First-principles data

r²SCAN shifted to the HSE06 gap predicts that ZnSiF6 (P-31c) has a refractive index at 589 nm (across c) of 1.43 and a refractive index at 589 nm (along c) of 1.44. r²SCAN shifted to the HSE06 gap gives DyTmCu2O4 (P-3m1) a refractive index at 589 nm (across c) of 2.21 and a refractive index at 589 nm (along c) of 2.02.